First-principles data

At the r2SCAN+rVV10 with HSE06 band edges level, NbIr(110) (P4/mmm)/GaSb(100) (F-43m) (remark: this method failed a lab check: a barrier's change between two metals on one substrate) shows a Schottky barrier Φ_n of 0.60 eV and a Schottky barrier Φ_p of 0.01 eV.
At the r2SCAN level, Mg3Sc4S8 (magnesium scandium sulfide) (C2/m) shows an elastic stiffness C46 of -0.1 GPa.
At the r2SCAN level, intermetallic ZrCo2Sn2 (Pmmn) (remark: metallic, and in good metals electrons carry most of the heat) shows a bulk-to-shear modulus ratio of 2.10, a compressional wave velocity of 4.95 km/s, a S-wave velocity V_S of 2.67 km/s, a mean sound velocity v_m of 2.98 km/s, a characteristic Debye temperature Θ of 341 K and a κ_L,min of 0.84 W/m·K.
At the r2SCAN level, Na2FeN2 (sodium iron nitride) (Ibam) shows an E_f of -0.2 eV/atom.
According to r2SCAN+rVV10, intermetallic Ca2NiCu (R3m) has a colour parameter L* of 76, an a* coordinate in CIELAB color space of 0.00, a colour coordinate b* of -2 and a C* of 2.
According to r2SCAN, Zr2Pt2AlSb (zirconium platinum aluminum antimonide) (I-42d) has an incompressibility of 144 GPa.
According to r2SCAN+rVV10 shifted to the HSE06 gap, Tl4BiCl7 (thallium bismuth chloride) (C2/m) has a theoretical absorption edge offset above E_g of 0.34 eV, a direct absorption onset at α = 10 μm⁻¹ of 2.90 eV, an α_direct at λ = 589 nm of 0.00 per μm and a η_max of an ideal 0.5 μm thick solar cell (direct transitions only) of 7.6 %.
At the r2SCAN+rVV10 level, C14H12Br2N8O4Pd (P-1) shows a main component V_zz of the EFG tensor at Br of 39.5 ×10²¹ V/m², a Br-site field-gradient asymmetry parameter of 0.07, a magnitude of C_Q(Br) of 295 MHz and a highest ν_NQR(Br) of 148 MHz.